| Formula | System | Theory | Migration barrier in all three dimensions [eV] |
|---|---|---|---|
| cadmium telluride CdTe | interstitial Ca (Ca_i) diffusion, +2 charge state | DFT (r2SCAN) | 1.09 |